Simulation summary

Task: estimate the WC result for vanadium hafnium sulfide (VHfS4) [I-4, no. 82] (no spin) (remark: doubtful: it includes the strain energy of another functional's geometry).
Answer: energy relative to the ferromagnetically initialized configuration 89.57 meV per V atom

Q: What does DFT (LDA) give for HfVSe3Te [Pm, no. 6] (spins alternating (001) planes) (remark: doubtful: it includes the strain energy of another functional's geometry)?
A: The energy relative to the ferromagnetically initialized configuration is 5.85 meV per V atom.